Simulation summary

At the DFT (PBEsol) level, potassium manganese chloride (space group P2_1/m, no. 11) (remark: not the ground state; doubtful) shows a hole mass (harmonic mean over directions) of 1.354 m_e.
At the r2SCAN meta-GGA level, La5YCu6 (space group Immm, no. 71) shows a unscreened plasma energy of free electrons of 4.28 eV, a least unscreened plasma energy over polarisations of 4.15 eV, a lowest plasmon of 11.55 eV, a plasmonic quality −ε1/ε2 at 633 nm of 0.16, a sunlight absorbed by an opaque piece of 41 % and a daylight through a 10 nm film of 31 %.
At the r2SCAN meta-GGA level, Au3AsS3 (space group R3c, no. 161) (temperature: 600, carriers: electrons, doping: 19) shows a ratio of the best axis's peak power factor with electrons at 600 K by AMSET to the worst axis's at that doping of 1.1, a peak figure of merit with electrons at 600 K for an assumed lattice of 1.71, an electrons' deformation potential of 0.7 eV and an electronic permittivity, as AMSET was given it of 9.3.
At the DD-RSH-CAM level, a Mg atom occupying a Ga lattice site in gallium vanadate (space group C2/m, no. 12) shows a transition level above valence band (+1/0) of 1.46 eV, a transition level below conduction band (+1/0) of 3.37 eV, a transition level above valence band (0/-1) of 1.77 eV and a transition level below conduction band (0/-1) of 3.06 eV.
At the r2SCAN meta-GGA level, LaTa4O12 (space group Im-3m, no. 229) shows a mean Bader charge (La) of 2.20 e, a mean Bader charge (Ta) of 3.09 e and a mean Bader charge (O) of -1.21 e.
According to vdW-DF-cx, the (001) surface of In2HfCl2Br4 (space group C2/m, no. 12) (t_film = 11.9 Å) has a surface ionization energy of 6.6 eV.
According to HSE06 hybrid DFT, Si on Ga's site next to Ti on Ga's site in beta-Ga2O3 (space group C2/m) (remark: shallow levels aren't counted) has a highest stable charge of 2 e and a lowest stable charge of 1 e.
According to r2SCAN meta-GGA, Y4RhPt3 (space group Pmm2, no. 25) has a mean Bader charge (Y) of 1.72 e, a mean Bader charge (Rh) of -1.61 e and a mean Bader charge (Pt) of -1.75 e.